Simulation summary

Zn<sub>3</sub>Ni<sub>2</sub>Ca<sub>3</sub> in Pnma, no. 62 / r2SCAN / E_above_hull: 2 meV atom⁻¹ / atomization energy per atom: 2.74 eV atom⁻¹ / electronic density of states at the Fermi level N(E<sub>F</sub>): 0.47 per eV per atom / bare linear specific-heat coefficient γ<sub>b</sub>: 8.80 mJ/(mol K²) / theoretical density: 4.44 g/cm^3
Sc<sub>4</sub>Y<sub>2</sub>Si<sub>6</sub>O<sub>21</sub> in C2/m, no. 12 / first-order quasi-harmonic phonons in HSE06 (with r²SCAN's k-mesh correction) / mean linear thermal expansivity α<sub>V</sub>/3 at 300 K from HSE06: 2.8 ppm/°C / linear expansion coefficient α averaged over 300–1000 K with the HSE06 hybrid functional: 4.1 ppm/°C / average Grüneisen parameter at 300 K (HSE06): 0.58 / thermal pressure coefficient γ<sub>V</sub> at 300 K calculated with HSE06: 1.33 MPa/K / Reuss bulk modulus B<sub>R</sub> at 300 K (HSE06): 159.2 GPa / heat capacity at constant pressure at 300 K by HSE06: 554 J/(mol K)